Computed values

| crystal | symmetry | system | method | remark | result |
|---|---|---|---|---|---|
| W$_2$MoS$_4$Se$_2$ | P3m1 | under uniaxial strain of +2% in the [0001] direction, other dimensions fixed | PBE+D3(BJ) | - | hole mass (harmonic mean over directions) 0.822 m_e; energy relative to the unstrained cell 1.023 meV/atom; uniaxial stress, positive in tension 1.012 GPa |
| Li$_2$LaCu | Cmcm | - | r²SCAN | - | energy of formation 0.00 eV/atom |
| K5Br7 | C2/m | - | r²SCAN | - | electronic permittivity by r2SCAN 2.65 |
| Cu$_3$MnO$_6$ | P-3m1 | - | r²SCAN+U | - | density 4.87 g/cm³; energy above competing phases 111 meV/atom; states at Fermi level 0.30 per eV per atom |
| Zn$_6$SeTe$_5$ | Cm | - | PBEsol | - | lowest optical phonon at the zone centre (negative if imaginary) 42.03 cm⁻¹ |
| Ga3NP2 | P3m1 | - | PBEsol | - | elastic constant C44 50.04 GPa; Poisson's ratio (Hill average) 0.275; Vickers hardness (empirical estimate) 7.921 GPa; longitudinal speed of sound in a polycrystal 6.046 km/s; transverse speed of sound in a polycrystal 3.371 km/s; elastic Debye temperature 433.8 K |
| ThAl2C | P63/mmc | - | PBE | - | density 6.42 g/cm³; energy above competing phases 154 meV/atom; cohesive energy 5.45 eV/atom; states at Fermi level 0.22 per eV per atom |
| Mg$_2$RhSb | Fm-3m | - | r²SCAN | - | density 6.19 g/cm³; states at Fermi level 0.342 per eV per atom |
| W$_2$FeB$_2$ | Immm | - | r²SCAN | the magnetic order is undecided | net moment 0.00 μB/atom |
| Nb2I7Cl | Cc | - | r²SCAN+D4 | - | volume 36.4 Å³/atom |
| YAlN2 | P3m1 | - | HSE06@PBE | - | calculated band gap 2.90 eV |
| W$_3$Ag | Pm-3m | - | PBEsol | - | lowest optical phonon at the zone centre (negative if imaginary) 135.4 cm⁻¹; electron-phonon coupling constant λ 0.453; electrons' mean free path at 300 K 7.235 nm |
| Hg$_2$Pd$_3$VS$_6$ | P-3m1 | double counting: fixed, kelvin: 600 | PBEsol+DMFT at 600 K with a fixed double counting | - | magnetic ions' share of the states at the poorer edge of the gap by DMFT, taken as 0 if there is no gap or a wide band sets it 0.0 % |
| YPaO$_4$ | I4$_1$/amd | - | r²SCAN | - | static permittivity 22.2 |
| CsBaSb | P-6m2 | - | r²SCAN+rVV10 | - | density 4.00 g/cm³; cohesive energy 2.65 eV/atom; states at Fermi level 0.035 per eV per atom |
| Sr$_2$Mn$_2$CP$_2$ | C2/m | - | r²SCAN | - | volume 21.4 Å³/atom |